Simulation summary

With r²SCAN, we obtain for Pt9SbZr2 (P4/mmm) an average Zr Bader charge of 1.97 e, an average Pt Bader charge of -0.54 e and an average Sb Bader charge of 0.90 e.

With r2SCAN+U, we obtain for KNaCe2Br8 (P2/m) an average K Bader charge of 0.85 e, an average Na Bader charge of 0.89 e, an average Ce Bader charge of 2.01 e and an average Br Bader charge of -0.72 e.